We ran r2SCAN meta-GGA on Pa2AmO6 (P-3m1) and found that its average Bader volume of Pa is 15.5 Å^3, its average Bader volume of Am is 17.3 Å^3 and its average Bader volume of O is 12.4 Å^3.
We ran r2SCAN meta-GGA on Na8P8O24·6H2O (P-1, triclinic) and found that its average Bader volume of Na is 8.7 Å^3, its average Bader volume of H is 2.2 Å^3, its average Bader volume of P is 3.0 Å^3 and its average Bader volume of O is 18.0 Å^3.
We ran r2SCAN+U+rVV10 on the potassium calcium chromium chloride KCaCrCl6 (P-31c, trigonal) and found that its average Bader volume of K is 21.4 Å^3, its average Bader volume of Ca is 13.2 Å^3, its average Bader volume of Cr is 9.2 Å^3 and its average Bader volume of Cl is 33.4 Å^3.
When B2La3N3Pd2 (I4/mmm, tetragonal) is calculated with r2SCAN meta-GGA, the average Bader volume of La is 20.0 Å^3, the average Bader volume of Pd is 16.7 Å^3, the average Bader volume of B is 6.1 Å^3 and the average Bader volume of N is 15.8 Å^3.
When Ba2Pt3CuSn4 (P-4m2) is calculated with r2SCAN meta-GGA, the average Bader volume of Ba is 25.6 Å^3, the average Bader volume of Pt is 27.4 Å^3, the average Bader volume of Cu is 18.0 Å^3 and the average Bader volume of Sn is 22.4 Å^3.
When the tantalum molybdenum sulfide Ta3MoS8 (Cm, monoclinic) is calculated with r2SCAN+rVV10, the average Bader volume of Ta is 12.4 Å^3, the average Bader volume of Mo is 13.1 Å^3 and the average Bader volume of S is 22.5 Å^3.
We ran r2SCAN meta-GGA on the gold tin silicide Au5SnSi (P4/mmm, tetragonal) and found that its average Bader volume of Au is 20.2 Å^3, its average Bader volume of Sn is 17.8 Å^3 and its average Bader volume of Si is 10.8 Å^3.
When LaYTeO6 (P-31c) is calculated with r2SCAN meta-GGA, the average Bader volume of La is 19.7 Å^3, the average Bader volume of Y is 12.7 Å^3, the average Bader volume of Te is 8.5 Å^3 and the average Bader volume of O is 15.6 Å^3.
When the vanadium tungsten oxide VW4O12 (Fmmm, orthorhombic) is calculated with r2SCAN+U, the average Bader volume of V is 8.6 Å^3, the average Bader volume of W is 9.6 Å^3 and the average Bader volume of O is 13.2 Å^3.
We ran r2SCAN+rVV10 on the barium silver oxide Ba8AgO2 (C2/c, monoclinic) and found that its average Bader volume of Ba is 57.9 Å^3, its average Bader volume of Ag is 58.3 Å^3 and its average Bader volume of O is 19.1 Å^3.
We ran r2SCAN meta-GGA on intermetallic ZrNi4Zn8 (I4/mmm, tetragonal) and found that its average Bader volume of Zr is 15.0 Å^3, its average Bader volume of Ni is 12.9 Å^3 and its average Bader volume of Zn is 13.3 Å^3.
We ran r2SCAN meta-GGA on intermetallic Zr2Nb2Rh (I4/mmm, tetragonal) and found that its average Bader volume of Zr is 15.3 Å^3, its average Bader volume of Nb is 19.8 Å^3 and its average Bader volume of Rh is 23.1 Å^3.
We ran r2SCAN meta-GGA on the vanadium phosphide V12P7 (P-6, hexagonal) and found that its average Bader volume of V is 10.1 Å^3 and its average Bader volume of P is 16.9 Å^3.
We ran r2SCAN meta-GGA on VFe4Rh (F-43m) and found that its average Bader volume of V is 10.9 Å^3, its average Bader volume of Fe is 11.8 Å^3 and its average Bader volume of Rh is 18.0 Å^3.
We ran r2SCAN meta-GGA on the copper germanide Cu7Ge3 (C2/m, monoclinic) and found that its average Bader volume of Cu is 11.7 Å^3 and its average Bader volume of Ge is 15.2 Å^3.
We ran r2SCAN meta-GGA on the scandium cobalt silicide Sc2Co3Si5 (C2/c, monoclinic) and found that its average Bader volume of Co is 14.2 Å^3 and its average Bader volume of Si is 14.4 Å^3.